DFT results

| compound | symmetry | theory | remark | total spin moment [μB/formula unit] |
|---|---|---|---|---|
| Al2Ga2SeS5 | Cm, no. 8 | optB86b-vdW | - | 0.00 |
| MgMnO3 | Cmcm | PBEsol+SOC | not the ground state | 3.00 |
| V3CrN4 | P-6m2, no. 187 | DFT-r2SCAN | - | 0.00 |
| Al8Mo2W | C2/m, no. 12 | DFT-r2SCAN | - | 0.00 |
| Pb2Fe2Sm | I4/mmm, no. 139 | DFT-PBE | another spin order may be lower | 10.67 |
| CdK2O2 | Pbcn, no. 60 | DFT-PBE | - | 0.00 |
| VTi2N3 | Immm, no. 71 | DFT-PBE | - | 0.00 |
| MnTi5 | P4/mmm, no. 123 | DFT-r2SCAN | - | 0.00 |
| Rh6CoCuGa8 | I4/mmm | BEEF-vdW | another spin order may be lower | 0.76 |
| Ni4Mn3Fe | I4/mmm | r2SCAN+rVV10 | doubtful: it relaxed to a cell whose proportions differ from the given one's by over 8% | 18.02 |
| SnZn2Ni4Fe | P4/mmm, no. 123 | DFT-PBEsol | not the ground state | 3.44 |
| Co4SiGe | Pmc21 | HSEsol | doubtful: the cell isn't fully relaxed; another spin order may be lower | 5.67 |